La$_{2}$Ti$_{2}$SiO$_{9}$ in C2/m, No. 12
functional: BEEF-vdW
volume of the conventional unit cell: 724.6 Å³
number of atoms in the cell: 56

Cu2Al2SeSTe2 in C2
functional: PBEsol
volume of the conventional unit cell (16 atoms): 369.5 Å³